DFT results

[r2SCAN] hexagonal Zr₄InN₃ (P6₃/mmc): computed E_gap = 0.00 eV
[optPBE-vdW] orthorhombic SnPb₃S₂Se₂ (Cmmm), at a pressure of 4 GPa: lowest q = 0 optical phonon frequency ν_opt (minus sign if imaginary) = -31.70 1/cm
[PET-OMat-S (machine-learned potential)] rhombohedral Zn₃CdS₂Te₂ (R3m): lowest q = 0 optical phonon frequency ν_opt (minus sign if imaginary) = 26.47 1/cm
[r2SCAN+rVV10 and r2SCAN] rhombohedral SnS₂ (R3̄m): electron Fröhlich coupling constant = 1.06, conduction-band polaron binding energy = 39 meV, Fröhlich polaron coupling constant for holes = 1.60, polaronic binding energy of a hole = 61 meV, polaron-renormalized hole effective mass = 1.6 m_e, average ħω_LO = 37 meV
[r2SCAN] orthorhombic ZnY₂Se (Cmcm): energy width ΔE of the hyperbolic window = 0.00 eV, mean interband ε″ (800–2500 nm) = 31
[r2SCAN+rVV10] rhombohedral PtMn₃S₈ (R3̄m), at 600 kelvin: frequency at which the normalised accumulated lattice thermal conductivity reaches 50% = 61 1/cm, frequency at which the normalised accumulated lattice thermal conductivity reaches 90% = 116 1/cm
[r2SCAN+rVV10] TiPtGe (110) on Ca₂Ge (011): work of separation W_sep = 2.12 J/m^2, d_min (film–substrate) = 2.56 Å, interfacial dipole = 1.91 eV
[r2SCAN+U shifted to the HSE06 gap] orthorhombic NiMg₁₄CuO₁₆ (Pmmm): refractive index in the long-wavelength limit = 1.79, high-frequency relative permittivity = 3.21, RI at 589 nm = 1.88, long-wavelength Δn = 0.186, birefringence (λ = 589 nm) = 0.348, optical absorption edge at 1 μm⁻¹ (direct transitions only) = 2.72 eV
[r2SCAN] stannite HgCu₂GeS₄ (I4̄2m), +0.5% biaxial strain parallel to (110): lowest q = 0 optical phonon frequency ν_opt (minus sign if imaginary) = 44.19 1/cm
[r2SCAN] monoclinic Sn₂Ni₂Sr₂N (C2/m): energy width ΔE of the hyperbolic window = 0.10 eV, mean interband ε″ (800–2500 nm) = 24
[r2SCAN+rVV10] tetragonal Al₂TeSe₂ (I4₁md), at 600 kelvin: phonon frequency below which 50% of the heat is carried for a grain size of 100 nm = 37 1/cm, phonon frequency below which 90% of the heat is carried for a grain size of 100 nm = 139 1/cm
[r2SCAN+rVV10 with HSE06 band edges] CaCN₂ (011̄2)/SrAu₂O₄ (112): valence band discontinuity ΔEv (positive if higher in CaCN₂) = 0.277 eV, conduction band discontinuity ΔEc (positive if higher in CaCN₂) = 2.00 eV
[r2SCAN] trigonal Ga₂Cu₂MgSc (P3̄m1): ⟨q_Bader⟩(Sc) = 1.51 e, ⟨q_Bader⟩(Mg) = 1.58 e, ⟨q_Bader⟩(Cu) = -0.83 e, ⟨q_Bader⟩(Ga) = -0.71 e
[r2SCAN shifted to the HSE06 gap] rhombohedral IrBaF₆ (R3̄): n(E ⊥ c) at 589 nm = 1.74, index of refraction for c-polarized light (589 nm) = 1.77
[r2SCAN+rVV10] orthorhombic VMg₃N₂Se₂ (Cmcm) (remark: the magnetic order is undecided): site magnetic moment (max.) = 0.61 μ_B, magnetization = 0.00 T, absolute DOS spin polarization at EF = 0.00 %
[r2SCAN+SOC] orthorhombic InFe₂Sc (Pmma): orbital magnetic moment of scandium with spins along c = -0.003 μ_B, orbital moment μL of Sc for spins parallel to the a axis = -0.001 μ_B